First-principles data

1. RbLiCu2(SO4)2(OH)·H2O (space group Cm): r2SCAN+U 4p orbital population per Rb atom (occupied states) 6.0, rubidium 4p band centre (filled states only, valence band top at zero) -10.31 eV, 3d orbital population per Cu atom (occupied states) 9.5, copper 3d band centre (filled states only, valence band top at zero) -2.86 eV, 1s orbital population per H atom (occupied states) 0.3, hydrogen 1s band centre (filled states only, valence band top at zero) -9.48 eV
2. Rb8AuI4Br3 (space group R-3m): r2SCAN+rVV10 E_f -1.61 eV/atom
3. CuAs10 (space group P-1): r2SCAN+rVV10 formation energy relative to the convex hull 4 meV atom⁻¹, crystal binding energy relative to isolated atoms 3.15 eV/atom, ρ_calc 5.05 g cm⁻³
4. BaNiGa3 (space group Cmcm): DFT (r2SCAN) CIELAB lightness 79, CIELAB a* (+ red, − green) 3, yellowness (b*) 7, CIE 1976 a,b chroma 8